DFT results

When the C–Mo complex (C_S–Mo_W) in tungstenite (WS2) (No. 194) is calculated with HSE06, the binding energy (positive if they attract) (Fermi level at the valence band's top) is -0.02 eV, the binding energy (positive if they attract) (Fermi level at mid-gap) is -0.04 eV, the binding energy (positive if they attract) (Fermi level at the conduction band's bottom) is -0.07 eV and the binding energy (positive if they attract) (between neutral defects) is -0.02 eV. We ran r2SCAN on Mg on Hf's site next to Zr on Hf's site in HfO2 (Pca21) (remark: the host may rearrange around Mg_Hf(0)) and found that its binding energy (positive if they attract) (Mg_Hf(0) + Zr_Hf(0) → Mg_Hf–Zr_Hf(0)) is 0.49 eV. When the Te–Zn complex (Te_P–Zn_Ga) in zincblende GaP (No. 216) is calculated with HSE06, the binding energy (positive if they attract) (Fermi level at the valence band's top) is 0.55 eV, the binding energy (positive if they attract) (Fermi level at mid-gap) is 0.55 eV, the binding energy (positive if they attract) (Fermi level at the conduction band's bottom) is 0.55 eV and the binding energy (positive if they attract) (between neutral defects) is 2.79 eV. When the vacancy–vacancy complex (v_Mo–v_S) in molybdenite (MoS2) (No. 194) is calculated with r2SCAN (remark: v_Mo–v_S(-3) may not be converged), the binding energy (positive if they attract) (v_Mo(-2) + v_S(-1) → v_Mo–v_S(-3)) is 1.58 eV. When the Ge–C complex (Ge_Si–C_i) in diamond cubic Si is calculated with r2SCAN, the binding energy (positive if they attract) (Ge_Si(0) + C_i(+1) → Ge_Si–C_i(+1)) is 0.08 eV, the binding energy (positive if they attract) (Ge_Si(0) + C_i(0) → Ge_Si–C_i(0)) is 0.08 eV and the binding energy (positive if they attract) (Ge_Si(0) + C_i(-1) → Ge_Si–C_i(-1)) is 0.07 eV.